{"formula": "ZrHg3", "sg": "Pm-3m, cubic", "xc": "WC", "unit-cell volume [Å³]": 84.05, "number of atoms in the cell": 4}